Calculated properties

TiCrMnC [P4/nmm], double counting: fixed, bands: r2scan, kelvin: 600
functional: r2SCAN+DMFT at 600 K with a fixed double counting
electronic heat capacity coefficient by DMFT: 10.4 mJ/(mol K²)